Within r²SCAN+rVV10, monoclinic BaTaSe3 (P2_1/c) is found to have a mean Bader basin volume V_Bader of Ba of 27.7 Å^3, a mean Bader basin volume V_Bader of Ta of 15.0 Å^3 and a mean Bader basin volume V_Bader of Se of 31.6 Å^3.
tetragonal La4Mn3RuSi4 (P-4m2) was studied in DFT (r2SCAN), where its mean Bader basin volume V_Bader of La equals 26.1 Å^3, its mean Bader basin volume V_Bader of Mn equals 13.7 Å^3, its mean Bader basin volume V_Bader of Ru equals 19.6 Å^3 and its mean Bader basin volume V_Bader of Si equals 24.0 Å^3.
Within DFT (r2SCAN), orthorhombic CaNb2O4 (Pbcm) is found to have a mean Bader basin volume V_Bader of Ca of 12.6 Å^3, a mean Bader basin volume V_Bader of Nb of 11.3 Å^3 and a mean Bader basin volume V_Bader of O of 13.2 Å^3.
Within DFT (r2SCAN), orthorhombic Y3Cu4Sn2Si2 (Immm) is found to have a mean Bader basin volume V_Bader of Y of 15.6 Å^3, a mean Bader basin volume V_Bader of Cu of 16.1 Å^3, a mean Bader basin volume V_Bader of Sn of 24.6 Å^3 and a mean Bader basin volume V_Bader of Si of 22.2 Å^3.
SrCa3N2Br2 (Pm) was studied in DFT (r2SCAN), where its mean Bader basin volume V_Bader of Sr equals 18.2 Å^3, its mean Bader basin volume V_Bader of Ca equals 13.7 Å^3, its mean Bader basin volume V_Bader of N equals 22.2 Å^3 and its mean Bader basin volume V_Bader of Br equals 34.0 Å^3.
tetragonal Pd7AuSe2 (I4/mmm) was studied in DFT (r2SCAN), where its mean Bader basin volume V_Bader of Pd equals 16.7 Å^3, its mean Bader basin volume V_Bader of Au equals 17.8 Å^3 and its mean Bader basin volume V_Bader of Se equals 16.6 Å^3.
Within DFT (r2SCAN), monoclinic Ca3Ag2Al4 (C2/m) is found to have a mean Bader basin volume V_Bader of Ca of 14.4 Å^3, a mean Bader basin volume V_Bader of Ag of 31.5 Å^3 and a mean Bader basin volume V_Bader of Al of 24.5 Å^3.
Within DFT (r2SCAN), tetragonal ZnInSn2 (P4/mmm) is found to have a mean Bader basin volume V_Bader of Zn of 17.2 Å^3, a mean Bader basin volume V_Bader of In of 25.8 Å^3 and a mean Bader basin volume V_Bader of Sn of 26.7 Å^3.